DFT results

* Ca3Cu2O4Br2 [I4/mmm, no. 139], at 300 K: r²SCAN+rVV10 κ_L,a 5.6 W m⁻¹ K⁻¹, lattice thermal conductivity κ_l in the b direction 5.6 W m⁻¹ K⁻¹, phonon thermal conductivity parallel to c 0.92 W m⁻¹ K⁻¹
* Ba2N2F [C2/c, no. 15], at 300 K: DFT (r2SCAN) (remark: metallic, and in good metals electrons carry most of the heat; the lattice part leaves out scattering by electrons, so may be too high) κ_L,a 1.0 W m⁻¹ K⁻¹, lattice thermal conductivity κ_l in the b direction 2.0 W m⁻¹ K⁻¹, phonon thermal conductivity parallel to c 2.4 W m⁻¹ K⁻¹
* 3R-copper(I) aluminate, at 600 K: DFT (r2SCAN) κ_lat 25 W m⁻¹ K⁻¹, monoisotopic lattice thermal conductivity 25 W m⁻¹ K⁻¹, lattice thermal conductivity of a polycrystal with 100 nm grains 17 W m⁻¹ K⁻¹, lattice thermal diffusivity 6.6 mm²/s, constant-volume volumetric heat capacity ρc_v 3.79 MJ/(m³ K), heat-capacity-weighted anharmonic linewidth-to-frequency ratio in percent 5.4
* BaB2S4 [P21/c, no. 14], at 600 K: DFT (r2SCAN) κ_lat 1.3 W m⁻¹ K⁻¹, monoisotopic lattice thermal conductivity 1.3 W m⁻¹ K⁻¹, lattice thermal conductivity of a polycrystal with 100 nm grains 1.1 W m⁻¹ K⁻¹, lattice thermal diffusivity 0.68 mm²/s, constant-volume volumetric heat capacity ρc_v 1.89 MJ/(m³ K), heat-capacity-weighted anharmonic linewidth-to-frequency ratio in percent 3.4
* otavite (cadmium(II) carbonate) [R-3c, no. 167], at 300 K: DFT (r2SCAN) κ_lat 4.3 W m⁻¹ K⁻¹, monoisotopic lattice thermal conductivity 4.4 W m⁻¹ K⁻¹, lattice thermal conductivity of a polycrystal with 100 nm grains 3.4 W m⁻¹ K⁻¹, lattice thermal diffusivity 1.9 mm²/s, constant-volume volumetric heat capacity ρc_v 2.32 MJ/(m³ K), heat-capacity-weighted anharmonic linewidth-to-frequency ratio in percent 2.5
* t-hafnium dioxide, at 300 K: DFT (r2SCAN) κ_L,a 4.1 W m⁻¹ K⁻¹, lattice thermal conductivity κ_l in the b direction 4.1 W m⁻¹ K⁻¹, phonon thermal conductivity parallel to c 3.4 W m⁻¹ K⁻¹ [measured: HfO2 (phase not stated): thermal conductivity = 1.7 W/(m K) (typical insulator ceramic), thermal conductivity = 1.7 W/(m K) (298 K, typical insulator ceramic, specific gravity 9.0)]
* Sr2Bi2Te5 [P-3m1, no. 164], at 300 K: r²SCAN+rVV10 κ_L,a 2.1 W m⁻¹ K⁻¹, lattice thermal conductivity κ_l in the b direction 2.1 W m⁻¹ K⁻¹, phonon thermal conductivity parallel to c 0.80 W m⁻¹ K⁻¹
* KCuSe [P63/mmc], at 300 K: DFT (r2SCAN) κ_L,a 3.5 W m⁻¹ K⁻¹, lattice thermal conductivity κ_l in the b direction 3.5 W m⁻¹ K⁻¹, phonon thermal conductivity parallel to c 1.5 W m⁻¹ K⁻¹
* FeGaRuO6 [P-31c, no. 163], at 300 K: r²SCAN+U (remark: metallic, and in good metals electrons carry most of the heat; the lattice part leaves out scattering by electrons, so may be too high) κ_L,a 5.5 W m⁻¹ K⁻¹, lattice thermal conductivity κ_l in the b direction 5.5 W m⁻¹ K⁻¹, phonon thermal conductivity parallel to c 4.6 W m⁻¹ K⁻¹
* MgZnNiF6 [P-31c, no. 163], at 600 K: r²SCAN+U κ_L,a 3.5 W m⁻¹ K⁻¹, lattice thermal conductivity κ_l in the b direction 3.5 W m⁻¹ K⁻¹, phonon thermal conductivity parallel to c 3.1 W m⁻¹ K⁻¹
* double perovskite Sr2ScTaO6 [P21/c, no. 14], at 300 K: DFT (r2SCAN) κ_lat 3.4 W m⁻¹ K⁻¹, monoisotopic lattice thermal conductivity 3.4 W m⁻¹ K⁻¹, lattice thermal conductivity of a polycrystal with 100 nm grains 2.7 W m⁻¹ K⁻¹, lattice thermal diffusivity 1.3 mm²/s, constant-volume volumetric heat capacity ρc_v 2.55 MJ/(m³ K), heat-capacity-weighted anharmonic linewidth-to-frequency ratio in percent 2.9
* In2Se3 (diindium triselenide) [R-3c, no. 167], at 300 K: r²SCAN+rVV10 κ_L,a 1.9 W m⁻¹ K⁻¹, lattice thermal conductivity κ_l in the b direction 1.9 W m⁻¹ K⁻¹, phonon thermal conductivity parallel to c 2.4 W m⁻¹ K⁻¹ [measured: In2Se3 (α): thermal conductivity = 1.05 W/(m K) (300 K); In2Se3 (β, R-3m): thermal conductivity = 4 W/(m K) (in the basal plane, 5 nm thick layer, micro-Raman with FEA)]